Calculated properties

Formula  Space group  Functional  Remark  Ratio of bulk modulus to shear modulus  Longitudinal sound velocity [km/s]  Transverse sound velocity [km/s]  vm [km/s]  TD [K]  κ_min [W/(m·K)]
Mg2PtAl3  P63/mmc  DFT-r2SCAN  metallic, and in good metals electrons carry most of the heat  1.72  5.84  3.35  3.72  431  1.1
BaCaMgAsP  Cmc21  r2SCAN+rVV10  -  1.54  4.78  2.82  3.12  309  0.64
Zr5Ru  C2/m  DFT-r2SCAN  metallic, and in good metals electrons carry most of the heat  2.10  4.81  2.60  2.90  312  0.73
Co3OF5  P-1  r2SCAN+U  -  2.88  6.21  3.02  3.40  452  1.4
Ca2MgCu6  P-3m1  DFT-r2SCAN  metallic, and in good metals electrons carry most of the heat  6.15  3.90  1.42  1.62  187  0.56
YScMn2Ge2C  Cm  DFT-r2SCAN  metallic, and in good metals electrons carry most of the heat  1.63  5.54  3.22  3.57  419  1.0
Sc2PdGe2  P4/mbm  DFT-r2SCAN  metallic, and in good metals electrons carry most of the heat  1.80  5.59  3.15  3.51  400  0.97
La3P2Te  P-3m1  r2SCAN+rVV10  metallic, and in good metals electrons carry most of the heat  1.73  4.73  2.70  3.00  289  0.59
Sc3Te4  Pbam  r2SCAN+rVV10  metallic, and in good metals electrons carry most of the heat  1.39  4.13  2.51  2.77  270  0.55
Ti3V2Sb(PO4)6  R3  r2SCAN+U  -  1.78  7.44  4.22  4.69  603  1.6
ScFeCoB2  I-4m2  DFT-r2SCAN  metallic, and in good metals electrons carry most of the heat  1.83  7.89  4.43  4.93  675  2.0
Cu2HgGeSe2S2  Fmm2  DFT-r2SCAN  -  2.64  4.15  2.08  2.33  250  0.60
Ag3Sc3ZrS8  R-3m  DFT-r2SCAN  -  4.70  4.43  1.80  2.04  222  0.59
BaMgAu2Al  I-4m2  DFT-r2SCAN  metallic, and in good metals electrons carry most of the heat  3.44  3.03  1.39  1.57  161  0.39
Cs2EuNb6Br18  R-3  r2SCAN+rVV10  -  1.74  2.91  1.66  1.85  180  0.37
La6Bi5Te  C2/m  r2SCAN+rVV10  metallic, and in good metals electrons carry most of the heat  1.76  3.52  2.01  2.23  201  0.39
Mg4Pd5Sn4  R3m  DFT-r2SCAN  metallic, and in good metals electrons carry most of the heat  2.74  4.42  2.19  2.46  272  0.67
Sc6As3P2S  C2/m  DFT-r2SCAN  metallic, and in good metals electrons carry most of the heat  1.43  6.71  4.04  4.47  494  1.1
CaGaO(BO3)  Ccc2  DFT-r2SCAN  -  3.26  6.17  2.88  3.24  406  1.2
MnPd2Au6  C2/m  DFT-r2SCAN  metallic, and in good metals electrons carry most of the heat  4.11  3.56  1.53  1.73  201  0.56
ordered Hf1.5Zr0.5BiP  P3m1  DFT-r2SCAN  metallic, and in good metals electrons carry most of the heat  1.72  4.43  2.53  2.82  302  0.68
Zr2Cu2Zn15  R-3m  DFT-r2SCAN  metallic, and in good metals electrons carry most of the heat  1.74  5.12  2.92  3.25  397  1.0
ZnBe2Te3  Cc  DFT-r2SCAN  -  1.57  4.42  2.60  2.88  295  0.63
LaCu4Ga  F-43m  DFT-r2SCAN  -  3.21  4.25  1.99  2.24  267  0.73